Formula & Space group & Functional & Result \\
\hline
Fe12SbO4(PO4)7 & P1 & r2SCAN+U & net moment m per formula unit 0.00 μB \\
Lu$_3$Os$_4$Ge$_2$ & P-62m & r²SCAN & magnetic moment per formula unit 0.00 μB \\